[PBEsol+SOC] V2Ag3Au5 (Amm2) (remark: another spin order may be lower): magnetic moment = 3.27 μB per formula unit
[r²SCAN] orthorhombic Y2Sr3P4 (#26): magnetic moment = 0.00 μB per formula unit
[rVV10] monoclinic MnTe2S6 (#12) (remark: other calculations of this phase find no net moment): magnetic moment = 3.00 μB per formula unit
[r2SCAN+rVV10] cubic In2RhMg (#225): magnetic moment = 0.00 μB per formula unit
[HSE06+D3] orthorhombic Cu3YSe3 (#62): magnetic moment = 0.00 μB per formula unit
[GGA-PBEsol] awaruite (Ni3Fe): magnetic moment = 4.71 μB per formula unit
[r2SCAN+rVV10] TlAgCdSe2 (P63mc): magnetic moment = 0.00 μB per formula unit
[r²SCAN] trigonal BeLi4TeI4 (#156): magnetic moment = 0.00 μB per formula unit
[r2SCAN+rVV10] monoclinic AgBa4I2Br (#10): magnetic moment = 0.00 μB per formula unit
[r²SCAN] trigonal V2Tl7O10 (#143): magnetic moment = 0.00 μB per formula unit
[LDA] C14 Mn2Hf: magnetic moment = 0.00 μB per formula unit
[r2SCAN+rVV10] orthorhombic Au3La (#59): magnetic moment = 0.00 μB per formula unit
[GGA-PBE] orthorhombic Au2Pd7Cr3 (#59): magnetic moment = 0.00 μB per formula unit
[r²SCAN] monoclinic MoCrCe2O6 (#14): magnetic moment = 2.0 μB per formula unit
[r²SCAN] monoclinic CrPdAsO4 (#15): magnetic moment = 0.01 μB per formula unit
[r²SCAN] hexagonal In3Y2GdO9 (#185) (remark: the magnetic order is undecided): magnetic moment = 7.00 μB per formula unit
[r²SCAN] tetragonal Rh2Fe2YLaGeSi3 (#99): magnetic moment = 0.00 μB per formula unit
[r2SCANh] stannite-type GaZn2CuSe4: magnetic moment = 0.00 μB per formula unit
[r²SCAN] PbO2 (Pnma): magnetic moment = 0.00 μB per formula unit
[r²SCAN] tetragonal Hf2PbO2 (#139): magnetic moment = 0.00 μB per formula unit
[r²SCAN] hexagonal EuKO2 (#194): magnetic moment = 6.0 μB per formula unit
[r²SCAN] YNi4Cu (P6/mmm) (remark: the magnetic order is undecided): magnetic moment = 1.22 μB per formula unit
[r²SCAN] orthorhombic AlSc3N2 (#63) (remark: the magnetic order is undecided): magnetic moment = 0.46 μB per formula unit
[r2SCAN+rVV10] Sb2TeS2 (Pnma): magnetic moment = 0.00 μB per formula unit
[PBEsol+SOC] tetragonal Cu2GdSi2 (#139) (remark: other calculations of this phase find no net moment): magnetic moment = 6.93 μB per formula unit
[r²SCAN] cubic Bi4Ag3La3 (#220): magnetic moment = 0.00 μB per formula unit
[HSEsol] KTiS2 (R-3m) (remark: other calculations of this phase find no net moment): magnetic moment = 1.0 μB per formula unit
[rev-vdW-DF2] tetragonal TlAg5Se (#129): magnetic moment = 0.00 μB per formula unit
[r2SCAN+U] monoclinic SrPb3Mn4O16B4 (#6): magnetic moment = 16.00 μB per formula unit
[r²SCAN] hexagonal NiMgSc (#189): magnetic moment = 0.00 μB per formula unit
[r²SCAN] tetragonal Y3BC3 (#123): magnetic moment = 0.00 μB per formula unit
[r²SCAN] rhombohedral Cr2CuSe3Cl (#166): magnetic moment = 6.00 μB per formula unit